formula & space group & case & theory & calculated band gap E$_{g}$ [eV] \\
\hline
PtSn$_{2}$ZrSe$_{8}$ & P2/m & under 2 GPa pressure & rev-vdW-DF2 & 0.00 \\
GaAcF$_{6}$ & R$\bar{3}$m & under 8 GPa pressure & r²SCAN0 & 10.43 \\
Sr$_{5}$SSe$_{4}$ & I4/mmm & - & PBEsol & 2.05 \\
VPtSe4 & C2/m & - & HSE06+D3(BJ) & 0.42 \\
IrGe$_{4}$ & P3$_{1}$21 & -1.5% equibiaxial strain in (0001) & HISS & 0.00 \\
Zn$_{4}$AgAu$_{2}$ & R$\bar{3}$m & - & HSE06 & 0.00 \\
MgMo$_{2}$OHTe$_{4}$Br & P3m1 & - & HSE06+D3 & 0.78 \\
CdPb$_{2}$S$_{2}$Se & Cm & +2% equibiaxial strain in (001) & LC-ωPBE+SOC & 4.85 \\
CaLaZnTaO6 & Cm & - & HISS+SOC & 6.35 \\
ZnNb$_{3}$ & Pm$\bar{3}$m & cell parameters taken from Zr$_{3}$Zn & HSE06 & 0.00 \\
HgRb$_{2}$TeS & P2$_{1}$/m & - & HSE06 & 1.74 \\
Zn$_{2}$Rb$_{4}$Cs$_{2}$O$_{5}$ & C2/m & - & HSE06 & 2.99 \\